Computed values

At the r2SCAN+U level, V4TiMnO12 [C2] shows a m_h* (13° from a*) of 22 m_e and a hole effective mass at 13 degrees from the crystallographic c direction of 48 m_e. According to PBEsol, Ca2NaAsO [P4/mmm] (remark: doubtful) has an ε_s of 25.1. According to r2SCAN with HSE06 band edges, F on O's site in Hf3GeO8 [I-42m] (site 8i at 0.2 0.2 0.16, in the growth that favours it most) (remark: further charges may be stable) has a midgap formation energy of 0.30 eV. According to HSE06+SOC, hole carriers in LT-NiMg2H4 has a thermoelectric power at 600 K and a carrier density of 1e+18 cm⁻³ of 755 μV K⁻¹, a thermoelectric power at 600 K and a carrier density of 1e+19 cm⁻³ of 557 μV K⁻¹, a thermoelectric power at 600 K and a carrier density of 1e+20 cm⁻³ of 360 μV K⁻¹ and a thermoelectric power at 600 K and a carrier density of 1e+21 cm⁻³ of 175 μV K⁻¹. According to r2SCAN+U, a (100) slab of NiBaF4 [Cmc21] (outermost layer a half layer of NiBaF4, subsurface NiBaF4, from the bulk band edges) has a valence band maximum below the vacuum level of 6.11 eV. At the r2SCAN level, NpCuF6 [P-1] shows an E_form of -3.14 eV atom⁻¹. According to r2SCAN, Fe3Pd4 [I4/mmm] has an E_form of -0.13 eV atom⁻¹. At the r2SCAN level, PbBAsO5 [P31] shows a spontaneous polarization P_s of 4.0 μC/cm2, a switching energy barrier ΔE (upper limit) of 3.3 meV/atom, a potential-well depth of the polar phase (upper limit) of 3.3 meV/atom, an upper limit on the intrinsic ferroelectric switching field E_sw of 17.9 MV/cm and a nonpolar reference energy per atom above the polar state of 3.3 meV/atom. According to r2SCAN+rVV10, PdNi2Se4 [Cmmm] has a calculated band gap E_g of 0.00 eV. At the r2SCAN+SOC level, electrons as charge carriers in Zn4Se3S [R3m] shows a thermoelectric power at 600 K and a carrier density of 1e+18 cm⁻³ of -341 μV K⁻¹, a thermoelectric power at 600 K and a carrier density of 1e+19 cm⁻³ of -160 μV K⁻¹ and a thermoelectric power at 600 K and a carrier density of 1e+20 cm⁻³ of -49 μV K⁻¹. According to r2SCAN, ZnSr2GeS5 [Cmce] has a V/N of 24.0 A^3/atom. At the PET-OMat-S (machine-learned potential) level, InZr3 [Pmmm] shows a lowest Γ-point phonon frequency excluding acoustic modes (imaginary reported as negative) of 107.0 cm-1. At the r2SCAN level, GaInSc2 [Pmma] shows a per-atom electron population of the occupied Ga(4s) states of 1.3, an occupied Ga 4s band centre relative to E_F of -6.71 eV, a per-atom electron population of the occupied Ga(4p) states of 2.4 and an occupied Ga 4p band centre relative to E_F of -2.64 eV. According to r2SCAN, SrTiPt2Al [I-4m2] has a resistivity–mean free path product along the worst axis of 32.4 ×10⁻¹⁶ Ω m². According to r2SCAN+rVV10, Ir(111) on a BeO(10−10) (wurtzite type) substrate (remark: this method failed a lab check: a work of adhesion's change between two substrates) has a work of separation of 0.67 J/m^2, a work of adhesion (capped at twice the metal surface energy) of 0.67 J/m^2 and an equilibrium contact angle of 140 degrees. At the r2SCAN level, GdIn2 [P6/mmm] shows a V/N of 25.6 A^3/atom.